Task: estimate the r2SCAN meta-GGA result for rhombohedral Na3HoCl6 (#146).
Answer: E_f -2.33 eV/atom

Q: What does r2SCAN+U give for orthorhombic MnV4O5 (#71)?
A: The ρ is 5.47 g/cm3 and the formation energy ΔE_cp relative to the most competing phases is 33 meV per atom.

Q: What does PBE+D3(BJ) give for a 2D slab of trigonal TaPbPCl (#156) (2L)?
A: The cleaving energy is 0.37 J m⁻².

Task: estimate the SevenNet-0 (machine-learned potential) result for trigonal ordered Cd0.5Hg0.25Zn0.25S (#156).
Answer: lowest zone-centre optic mode frequency (negative when imaginary) 27.46 cm⁻¹

Task: estimate the r2SCAN meta-GGA result for tetragonal La3Nb2N6 (#139).
Answer: E_f -1.56 eV/atom

Q: What does r2SCAN meta-GGA give for hexagonal Hf2Zr3Sb4 (#193)?
A: The ρ is 9.37 g/cm3, the cohesive energy is 5.12 eV/atom and the total density of states (TDOS) at E_F is 0.64 per eV per atom.

Q: What does HSE06 hybrid DFT give for tetragonal Ba3Zr2Te2S5 (#139)?
A: The calculated energy gap is 0.90 eV.

Task: estimate the r2SCAN meta-GGA result for cubic Fe9Rh3Ir4 (#221).
Answer: site magnetic moment (max.) 3.35 Bohr magnetons, absolute spin polarisation at the Fermi level 70 % and energetic preference for ferromagnetism over the lowest-lying alternative ordering 28 meV per magnetic atom

Q: What does rSCAN give for a 2D slab of Mo3SeS2Te3 (remark: doubtful: the cell and its end members may not have kept one structure)?
A: The alloy formation energy referenced to the corresponding MoSeTe and MoSTe sheets is -3.391 meV per atom.

Task: estimate the r2SCAN meta-GGA result for orthorhombic UMoB2 (#62).
Answer: ρ 11.43 g/cm3, cohesive energy 6.25 eV/atom and total density of states (TDOS) at E_F 0.681 per eV per atom

Task: estimate the DFT (PBEsol) result for rhombohedral ZnSiN2 (zinc silicon nitride) (#166) (remark: without LO-TO splitting).
Answer: highest optical phonon frequency at Γ 725 cm⁻¹

Task: estimate the r2SCAN meta-GGA result for ZrPdBi (F-43m).
Answer: ρ 9.80 g/cm3, formation energy ΔE_cp relative to the most competing phases 123 meV per atom, cohesive energy 4.50 eV/atom and total density of states (TDOS) at E_F 0.71 per eV per atom